- florenskyite (TiFeP): r2SCAN meta-GGA ΔE_f -0.98 eV atom⁻¹
- Hf2Cu7 (C2/m): r2SCAN meta-GGA ΔE_f -0.17 eV atom⁻¹
- Cs2RbGaF6 (C2/m): GGA-PBEsol ΔE_f -2.83 eV atom⁻¹
- Cs₂SrI₂Cl₂ (I4/mmm): r2SCAN+rVV10 ΔE_f -2.26 eV atom⁻¹